tetragonal MgBeSe₂ in I4̄2d, Er(Mg) defect, in the growth limit that most favours this defect; r2SCAN with HSE06 band edges (remark: further charges may be stable); ΔHf (EF = E_VBM + Eg/2) 1.14 eV
monoclinic ordered MgTe₀.₅Se₀.₅ in Cm, Hᵢ defect, in the growth limit that most favours this defect; r2SCAN+rVV10 with HSE06 band edges; ΔHf (EF = E_VBM + Eg/2) 1.71 eV
monoclinic Ag₂CdSnSeS₃ in Cm, Sb(Sn) defect, in the growth limit that most favours this defect; r2SCAN+rVV10 with HSE06 band edges; ΔHf (EF = E_VBM + Eg/2) 0.66 eV
gamma-GaSe in R3m, F on Se's site, site 3a at 0 0 0.29, in the growth that favours it most; r2SCAN+rVV10 with HSE06 band edges; ΔHf (EF = E_VBM + Eg/2) 1.65 eV
Ba2CaBi2 in Cmc21, Ca vacancy, in the growth that favours it most; r2SCAN+rVV10 with HSE06 band edges; ΔHf (EF = E_VBM + Eg/2) 1.79 eV
MgScGaO4 in Imma, Sc on Ga's site, in the growth that favours it most; r2SCAN with HSE06 band edges; ΔHf (EF = E_VBM + Eg/2) 0.29 eV
trigonal Te in P3121, I on Te's site, in the growth that favours it most; r2SCAN+rVV10 with HSE06 band edges (remark: further charges may be stable); ΔHf (EF = E_VBM + Eg/2) 1.42 eV
tetragonal AgZn₂GaSe₄ in I4̄2m, Zn(Ga) defect, in the growth limit that most favours this defect; r2SCAN with HSE06 band edges (remark: further charges may be stable); ΔHf (EF = E_VBM + Eg/2) 0.23 eV
Bi3InSn2Se8 in C2/m, F on Se's site, site 4i at 0.12 0 0.46, in the growth that favours it most; r2SCAN+rVV10 with HSE06 band edges; ΔHf (EF = E_VBM + Eg/2) 0.42 eV
NaPrTe2 in Fd-3m, Na vacancy, in the growth that favours it most; r2SCAN+rVV10 with HSE06 band edges (remark: further charges may be stable); ΔHf (EF = E_VBM + Eg/2) 0.78 eV
TlBiTe2 in R-3m, F on Te's site, in the growth that favours it most; r2SCAN+rVV10 with HSE06 band edges (remark: further charges may be stable); ΔHf (EF = E_VBM + Eg/2) 0.84 eV
orthorhombic ZrS₃ in Cmcm, O(S) defect, Wyckoff 4c, x = 0, y = 0.72, z = 0.25, in the chemical potential limit that most favors the defect; r2SCAN+rVV10 with HSE06 band edges; ΔHf (EF = E_VBM + Eg/2) 1.32 eV
orthorhombic Ba₂MgBi₂ in Cmc2₁, Biᵢ defect, in the growth limit that most favours this defect; r2SCAN+rVV10 with HSE06 band edges (remark: further charges may be stable); ΔHf (EF = E_VBM + Eg/2) 1.27 eV
orthorhombic Sc₂Mo₃O₁₂, Sc(Mo) defect, position 8d, fractional coordinates 0.14, 0.4, 0.38, growth limit with the lowest E_form for this defect; r2SCAN with HSE06 band edges; ΔHf (EF = E_VBM + Eg/2) 5.88 eV
zuktamrurite (FeP₂), Si(P) defect, in the growth limit that most favours this defect; r2SCAN with HSE06 band edges; ΔHf (EF = E_VBM + Eg/2) 1.01 eV
trigonal BaCu₂GeSe₄ in P3₁21, La(Ba) defect, in the growth limit that most favours this defect; r2SCAN+rVV10 with HSE06 band edges; ΔHf (EF = E_VBM + Eg/2) 0.59 eV
Mg5Se4S in Immm, Al on Mg's site, site 2a at 0 0 0, in the growth that favours it most; r2SCAN with HSE06 band edges (remark: further charges may be stable); ΔHf (EF = E_VBM + Eg/2) 0.13 eV
HfZrO4 in P21, Hf vacancy, in the growth that favours it most; r2SCAN with HSE06 band edges (remark: further charges may be stable); ΔHf (EF = E_VBM + Eg/2) 2.24 eV
monoclinic InAlTe₃ in Cc, Fe(In) defect, in the growth limit that most favours this defect; r2SCAN+rVV10 with HSE06 band edges; ΔHf (EF = E_VBM + Eg/2) 0.42 eV
trigonal InSiSe₃ in P3̄1m, As(Se) defect, in the growth limit that most favours this defect; r2SCAN+rVV10 with HSE06 band edges; ΔHf (EF = E_VBM + Eg/2) 1.12 eV
monoclinic ZrSi₂O₆ in C2/c, N(O) defect, Wyckoff site 8f, x = 0.12, y = 0.06, z = 0.64, optimal growth conditions for forming this defect; r2SCAN with HSE06 band edges; ΔHf (EF = E_VBM + Eg/2) 1.78 eV
cubic inverse perovskite Ca₃GeO, Hᵢ defect, in the growth limit that most favours this defect; r2SCAN with HSE06 band edges; ΔHf (EF = E_VBM + Eg/2) 1.28 eV
hexagonal CaZnOS in P6₃mc, F(S) defect, in the growth limit that most favours this defect; r2SCAN with HSE06 band edges (remark: further charges may be stable); ΔHf (EF = E_VBM + Eg/2) 1.59 eV
CdIn4P4Se in R3m, Li on Cd's site, in the growth that favours it most; r2SCAN+rVV10 with HSE06 band edges; ΔHf (EF = E_VBM + Eg/2) 0.60 eV